Simulation summary

Formula	Space group	Functional	Result
hexagonal Hf4SbAs2P	P-6m2	r2SCAN meta-GGA	unit cell volume (8 atoms) 162.2 Å³
monoclinic Cu2NI	C2	PBE+D3	unit cell volume 160.8 Å³; number of atoms in the cell 8
rhombohedral ScCoBi7	R3m	r2SCAN+rVV10	unit cell volume (hexagonal axes) 794.3 Å³; number of formula units Z 3
monoclinic GaAl5P5Sb	Cm	PET-OMat-S (machine-learned potential)	cell volume V (24 atoms) 532.8 Å³
tetragonal Cd2SiSeF6	I-42d	r2SCAN meta-GGA	conventional cell volume (Z = 4) 614.0 Å³
monoclinic MgZn4HgSe4Te2	Cm	GGA-PBEsol	volume of the unit cell (Z = 2) 618.9 Å³
CsCl-type LiAg	Pm-3m	vdW-DF-C09	volume of the conventional unit cell (Z = 1) 29.91 Å³; volume per atom 14.96 Å³
K4GaB3C4	Imm2	r2SCAN meta-GGA	conventional cell volume (24 atoms) 314.8 Å³; volume per atom 13.12 Å³
orthorhombic GeTcO4	Cmmm	r2SCAN meta-GGA	volume of the unit cell 122.6 Å³; number of atoms in the cell 12
cubic Ca2MgCd	Fm-3m	r2SCAN meta-GGA	unit-cell volume 468.8 Å³; number of formula units Z 4
trigonal GaAlAs2	P3m1	r2SCAN meta-GGA	unit cell volume 91.29 Å³; number of formula units Z 1
TaWTi2C4	Pmm2	rev-vdW-DF2	unit cell volume 87.02 Å³; number of formula units Z 1
orthorhombic Rh2PbAs	Pmc2_1	GGA-PBEsol	cell volume 142.2 Å³; number of atoms in the cell 8
monoclinic RbGeBrI2	Cm	MACE-MPA-0 (machine-learned potential)	unit cell volume (Z = 2) 442.3 Å³; volume per atom 44.23 Å³
cadmium dolomite (CdMgC2O6)	-	GGA-PBEsol	unit-cell volume (hexagonal axes, 30 atoms) 309.0 Å³
monoclinic La4Al3Ga	C2/m	r2SCAN meta-GGA	volume of the conventional unit cell 420.1 Å³; number of formula units Z 2